Calculated properties

La₂Zr₂O₅S₂ (I4/mmm, tetragonal) was studied in DFT-r2SCAN, where its mean phonon frequency (La) equals 130 cm-1, its mean phonon frequency (Zr) equals 234 cm-1, its mean phonon frequency (O) equals 388 cm-1 and its mean phonon frequency (S) equals 232 cm-1. Within r²SCAN+U, perovskite InCrO₃ is found to have a mean phonon frequency (In) of 159 cm-1, a mean phonon frequency (Cr) of 325 cm-1 and a mean phonon frequency (O) of 452 cm-1. KBeF₃ (P2₁2₁2₁, orthorhombic) was studied in DFT-r2SCAN, where its mean phonon frequency (K) equals 123 cm-1, its mean phonon frequency (Be) equals 720 cm-1 and its mean phonon frequency (F) equals 296 cm-1. Cr₂AlC (R-3m, rhombohedral) was studied in DFT-r2SCAN, where its mean phonon frequency (Cr) equals 258 cm-1, its mean phonon frequency (Al) equals 240 cm-1 and its mean phonon frequency (C) equals 614 cm-1. Within DFT-r2SCAN, NdAg₂Ge₂ (I4/mmm, tetragonal) is found to have a mean phonon frequency (Nd) of 92 cm-1, a mean phonon frequency (Ag) of 100 cm-1 and a mean phonon frequency (Ge) of 160 cm-1. C₃H₉BF₃P (P2₁/m, monoclinic) was studied in r²SCAN+rVV10, where its mean phonon frequency (C) equals 687 cm-1, its mean phonon frequency (H) equals 1607 cm-1, its mean phonon frequency (B) equals 841 cm-1, its mean phonon frequency (P) equals 452 cm-1 and its mean phonon frequency (F) equals 322 cm-1. Ca3AlP3 (Cmce) was studied in DFT-r2SCAN, where its mean phonon frequency (Ca) equals 165 cm-1, its mean phonon frequency (Al) equals 318 cm-1 and its mean phonon frequency (P) equals 234 cm-1. Within r²SCAN+rVV10, La₂Te₄SeS (Amm2, orthorhombic) is found to have a mean phonon frequency (La) of 104 cm-1, a mean phonon frequency (Te) of 98 cm-1, a mean phonon frequency (Se) of 137 cm-1 and a mean phonon frequency (S) of 188 cm-1. BaCu₂SiSeS₃ (P1, triclinic) was studied in DFT-r2SCAN, where its mean phonon frequency (Ba) equals 81 cm-1, its mean phonon frequency (Cu) equals 111 cm-1, its mean phonon frequency (Si) equals 378 cm-1, its mean phonon frequency (Se) equals 145 cm-1 and its mean phonon frequency (S) equals 253 cm-1. Within DFT-r2SCAN, BeSiAsP (Cc, monoclinic) is found to have a mean phonon frequency (Be) of 500 cm-1, a mean phonon frequency (Si) of 361 cm-1, a mean phonon frequency (As) of 189 cm-1 and a mean phonon frequency (P) of 318 cm-1. Within DFT-r2SCAN, Mg₂Co₃CrS₈ (R-3m, rhombohedral) is found to have a mean phonon frequency (Mg) of 274 cm-1, a mean phonon frequency (Co) of 247 cm-1, a mean phonon frequency (Cr) of 242 cm-1 and a mean phonon frequency (S) of 283 cm-1. Within DFT-r2SCAN, Ag₂ZnIn₂S₅ (Cm, monoclinic) is found to have a mean phonon frequency (Ag) of 69 cm-1, a mean phonon frequency (Zn) of 138 cm-1, a mean phonon frequency (In) of 123 cm-1 and a mean phonon frequency (S) of 252 cm-1. Within r²SCAN+U, LaMoO₄ (C2/c, monoclinic) is found to have a mean phonon frequency (La) of 135 cm-1, a mean phonon frequency (Mo) of 247 cm-1 and a mean phonon frequency (O) of 406 cm-1. Mo₃S₄ (R-3, rhombohedral) was studied in DFT-r2SCAN, where its mean phonon frequency (Mo) equals 197 cm-1 and its mean phonon frequency (S) equals 287 cm-1. Na₁₄Cd₂O₉ (P-3, trigonal) was studied in DFT-r2SCAN, where its mean phonon frequency (Na) equals 206 cm-1, its mean phonon frequency (Cd) equals 129 cm-1 and its mean phonon frequency (O) equals 320 cm-1. V₂O₂F₃ (P-1, triclinic) was studied in r²SCAN+U, where its mean phonon frequency (V) equals 313 cm-1, its mean phonon frequency (O) equals 448 cm-1 and its mean phonon frequency (F) equals 308 cm-1.